DFT results

formula	space group	theory	result
monoclinic Co2AgCu3	Pm, monoclinic	EAM (force field)	unit cell volume (6 atoms) 76.40 Å³
rhombohedral K4PtPd	R-3m, rhombohedral	PBEsol	volume of the conventional unit cell (hexagonal axes, 18 atoms) 649.8 Å³; volume per atom 36.10 Å³
hexagonal MoVP2Cl2	P-6m2, hexagonal	LDA	unit cell volume (6 atoms) 94.32 Å³; volume per atom 15.72 Å³
rock-salt TaC	Fm-3m	r2SCAN	cell volume V (8 atoms) 88.82 Å³
Mg3Zn3GeS8	C2/m	r2SCAN	conventional cell volume 535.9 Å³; number of atoms in the cell 30
cubic NbMo2	Fd-3m, cubic	PBEsol	volume of the conventional unit cell (24 atoms) 401.8 Å³
cubic ordered Ta3Se0.5S0.5	Pm-3, cubic	SevenNet-l3i5 (machine-learned potential)	volume of the conventional unit cell (8 atoms) 136.0 Å³
Ca2TiPbO6	Fm-3m	WC	unit cell volume 524.0 Å³; number of formula units Z 4
W5Nb3	P-4m2	r2SCAN	volume of the conventional unit cell 135.6 Å³; number of atoms in the cell 8; volume per atom 16.96 Å³
CuPt-ordered In0.5Ga0.5P	R3m, rhombohedral	GFN1-xTB (tight binding)	unit-cell volume (hexagonal axes, 12 atoms) 289.4 Å³; volume per atom 24.12 Å³
PaCBr	P4/nmm	r2SCAN+rVV10	conventional cell volume (6 atoms) 123.7 Å³
HgIn4As4Te	R3m	PBEsol	unit cell volume (hexagonal axes) 883.0 Å³; number of formula units Z 3
tetragonal KMnAs	P4/nmm, tetragonal	r2SCAN	cell volume V (Z = 2) 148.7 Å³
MgHg3S4	P3m1	LDA	unit cell volume (8 atoms) 191.0 Å³; volume per atom 23.87 Å³
orthorhombic ordered HgSe0.5Te0.5	Pmc2_1, orthorhombic	r2SCAN	cell volume 259.9 Å³; number of atoms in the cell 8
rhombohedral La4Mg3Ga	R-3m, rhombohedral	HISS	conventional cell volume (hexagonal axes, 24 atoms) 729.7 Å³
BaHg	Pm-3m	r2SCAN	cell volume V (Z = 1) 72.24 Å³; volume per atom 36.12 Å³
rhombohedral Cs2SrCeCl6	R-3m, rhombohedral	r2SCAN	cell volume V (hexagonal axes, 30 atoms) 1108 Å³
trigonal SrNiSO6	P312, trigonal	MACE-MPA-0+D3(BJ) (machine-learned potential)	volume of the unit cell (9 atoms) 106.3 Å³
monoclinic Ba12Pt5In	C2/m, monoclinic	r2SCAN+rVV10	unit-cell volume (36 atoms) 1678 Å³; volume per atom 46.62 Å³
triclinic RbAgTe	P-1, triclinic	r2SCAN+rVV10	volume of the unit cell 634.5 Å³; number of formula units Z 6
orthorhombic Li5NCl2	Immm, orthorhombic	PBEsol+D3(BJ)	unit cell volume (16 atoms) 235.0 Å³
IrRhZnGa	F-43m	r2SCAN+SOC	unit cell volume (Z = 4) 215.8 Å³
hexagonal MgCeCu2	P6_3/mmc, hexagonal	PBEsol	unit-cell volume (8 atoms) 149.0 Å³
AgHg2TlSe2S2	Cm	PBEsol	unit cell volume (16 atoms) 429.0 Å³
cubic Sr2RuH6	Fm-3m, cubic	PBEsol	volume of the conventional unit cell (Z = 4) 424.8 Å³
monoclinic SnMoSe4	Cm, monoclinic	r2SCAN+rVV10	volume of the unit cell 280.5 Å³; number of formula units Z 2
orthorhombic SrAg2AlSe4	I222, orthorhombic	PET-OMAD-S (machine-learned potential)	cell volume V (Z = 2) 380.4 Å³; volume per atom 23.78 Å³
CrNb2Se6	P-1	r2SCAN+rVV10	unit-cell volume 408.8 Å³; number of atoms in the cell 18
orthorhombic CoPd	Cmmm, orthorhombic	r2SCAN	cell volume 105.6 Å³; number of formula units Z 4; volume per atom 13.20 Å³
rhombohedral Bi2Mn2S5	R-3m, rhombohedral	HSE06	volume of the conventional unit cell (hexagonal axes, 27 atoms) 728.7 Å³; volume per atom 26.99 Å³
orthorhombic Ga4As3Bi	Pmm2, orthorhombic	PET-OMat-S (machine-learned potential)	conventional cell volume 208.4 Å³; number of formula units Z 1